Crystal & Space group & System & Theory & Remark & Result \\
\hline
TaPt3S3Se5 & P3m1 & - & DFT-LDA & - & density of states N(E) averaged over approximately E_F ± 0.4 eV 0.341 states/eV per atom \\
D019 WCo3 & P63/mmc & Mo-for-Co substitution (Mo_Co), 1-in-18 replacement & DFT (r2SCAN) & - & density of states N(E) averaged over approximately E_F ± 0.4 eV 0.668 states/eV per atom; spin polarisation of the electronic states near the Fermi level -11.63 %; net spin magnetization integrated over the cell 10.19 Bohr magnetons; largest on-site spin moment 1.025 Bohr magnetons \\
AgCu3Al8 & C222 & - & DFT (r2SCAN) & doubtful & density of states N(E) averaged over approximately E_F ± 0.4 eV 0.299 states/eV per atom \\
ZrTiAs2Se2 & C2/m & - & DFT (PBEsol) & - & density of states N(E) averaged over approximately E_F ± 0.4 eV 0.206 states/eV per atom; configurational energy (Imm2 ordering taken as zero) 0.649 meV/atom \\
Y2Ir3AuSi4 & C222 & neutral Au-site vacancy (V_Au), 40-atom simulation cell & DFT (PBEsol) & - & density of states N(E) averaged over approximately E_F ± 0.4 eV 0.522 states/eV per atom \\
Pd2Si & Fm-3m & - & DFT (r2SCAN) & - & density of states N(E) averaged over approximately E_F ± 0.4 eV 0.469 states/eV per atom \\
Hf2MoFe3 & R-3m & - & DFT (PBEsol) & not the ground state & density of states N(E) averaged over approximately E_F ± 0.4 eV 1.063 states/eV per atom; spin polarisation of the electronic states near the Fermi level -16.72 %; largest on-site spin moment 0.671 Bohr magnetons \\
Ta6CrOsRu4 & Immm & - & DFT (PBEsol) & - & density of states N(E) averaged over approximately E_F ± 0.4 eV 0.878 states/eV per atom \\